Computed values

We ran Meep, on r²SCAN+rVV10 on In3 Sb2 Te1 in Immm and found that its wire-grid extinction ratio at 193 nm is 12.5 dB and its wire-grid transmittance at 193 nm is 27 %. We ran Meep, on r²SCAN on Zr4C3Cl2 in P-3m1 (gap: HSE06, wavelength: 193, period: 100, width: 30, height: 150) and found that its wire-grid extinction ratio at 193 nm is 36.6 dB and its wire-grid transmittance at 193 nm is 27 %.